Ta2WMoSe8 (space group P1), neutral W-on-Se antisite (site 5 of 8), 24-atom cell, from the pure elements | r2SCAN+rVV10 | defect formation energy: 4.69 eV
HfZr₄ (space group Imma, orthorhombic) | r2SCAN | elastic constant (C44): 22.7 GPa | elastic constant (C55): 49.8 GPa | elastic constant (C66): 56.2 GPa
rhombohedral Ni₃Se₂(101̄1) on tetragonal AgLaOS(001), fit 4 | r2SCAN+rVV10 with HSE06 band edges (remark: this method failed a lab check: a barrier's change between two metals on one substrate) | electron barrier: 1.97 eV | hole barrier: 0.424 eV
RbSrSbCl₆ (space group P312, trigonal) | r2SCAN0 | calculated band gap: 5.35 eV
K₃GaBi₂ (space group Ibam, orthorhombic) | r2SCAN with spin–orbit coupling | r2SCAN gap with the coupling: 0.11 eV
Li3TaSeS3 (space group R3m) | r2SCAN+rVV10 | mean Bader charge (Li): 0.89 e | mean Bader charge (Ta): 1.93 e | mean Bader charge (Se): -1.09 e | mean Bader charge (S): -1.17 e
Zr₃TaSe₈, V_Se[0] (site 3 of 4) in a sheet, supercell size: 36 atoms | r2SCAN | density of states within about 0.4 eV of the Fermi level: 0.290 states/eV per atom
SrMg₂Bi₂ (space group P3̄m1, trigonal), (101̄1)-oriented surface, Mg-terminated, with Bi beneath, from the bulk band edges | HSE06 | surface electron affinity: 2.73 eV